Computed values

| compound | symmetry | case | theory | result |
|---|---|---|---|---|
| monoclinic ZnCoTe₃O₈ | C2 | - | HSE06 | magnitude of the largest Co magnetic moment within atomic spheres 2.60 μB |
| orthorhombic Mg₃Zn₂Ga₉ | Immm | - | r²SCAN | intraband plasma frequency 6.34 eV; Fermi velocity vF (rms) 9.40 ×10⁵ m/s; ρ0λ product 12.3 ×10⁻¹⁶ Ω m²; minimum plasma frequency 5.42 eV; maximum Drude plasma frequency 7.08 eV; resistivity × MFP along the best axis 10.1 ×10⁻¹⁶ Ω m² |
| rhombohedral MoSbF₆ | R-3 | - | mBJ | calculated band-gap energy 3.54 eV |
| hexagonal Sm₃MnAlS₇ | P6₃ | absolute temperature 300 K | r²SCAN | a-axis phonon thermal conductivity κph 1.6 W/(m·K); κ_lat (b axis) 1.6 W/(m·K); lattice part of the thermal conductivity along c 2.4 W/(m·K) |
| trigonal Ti₉O₂N₄ | P-3c1 | - | r²SCAN | σ_abs/V for a small spherical nanoparticle in water at λ = 400–700 nm 14 μm²/μm³; σ_abs/V for a small spherical nanoparticle in water at λ = 700–1350 nm 5.3 μm²/μm³ |
| tetragonal TaCu₃Zn₂ | P4/mmm | - | HISS | calculated band-gap energy 0.00 eV |
| monoclinic Rh₂SeSCl₂ | Cm | - | r2SCAN+rVV10 shifted to the HSE06 gap | long-wavelength refractive index 2.90; high-frequency dielectric constant 8.41; refractive index at a wavelength of 589 nm 3.36; long-wavelength birefringence 0.480; birefringence value (Δn) at λ = 589 nm 0.589; direct-transition absorption onset at α = 1 × 10⁴ cm⁻¹ 2.25 eV |
| hexagonal Sc₃Ir₂PdSn₃ | P-62m | - | PBEsol + spin-orbit coupling | maximum phonon energy 36 meV |